- Zr4Pd4In2BiSb (space group I-4): PET-OMAD-S (machine-learned potential) unit cell volume 509.0 Å³, number of atoms in the cell 24, volume per atom 21.21 Å³
- ordered Al0.25In0.75Sb (space group P-43m, cubic): DFT-LDA cell volume 254.6 Å³, number of atoms in the cell 8
- rock-salt GdN: PET-OMat-S (machine-learned potential) unit cell volume 124.2 Å³, number of formula units Z 4
- Mg5Zn2Se7 (space group Immm, orthorhombic): r²SCAN conventional cell volume 558.7 Å³, number of atoms in the cell 28, volume per atom 19.95 Å³